Simulation summary

YBa₂O₃Br (space group No. 129) was studied in r2SCAN, where its bulk elastic modulus equals 59 GPa.
BiMnO3 (space group P21/c) was studied in r²SCAN+U, where its bulk elastic modulus equals 124 GPa.
Li₅BO₄ (space group No. 59) was studied in r2SCAN, where its bulk elastic modulus equals 102 GPa.
rhombohedral B₄C (space group No. 166) was studied in r2SCAN, where its bulk elastic modulus equals 234 GPa. Experimentally, B4C (R-3m) has a bulk modulus of 253.7 GPa (298 K).
Within r2SCAN, Bi₂Ca₃O (space group No. 55) is found to have a bulk elastic modulus of 39 GPa.
Nb2WO6 (space group P42/mnm) was studied in r²SCAN+U, where its bulk elastic modulus equals 243 GPa.
Bi₂WSc₆ (space group No. 189) was studied in r2SCAN, where its bulk elastic modulus equals 70 GPa.
Pd₃Y₂Sr (space group No. 123) was studied in r2SCAN, where its bulk elastic modulus equals 70 GPa.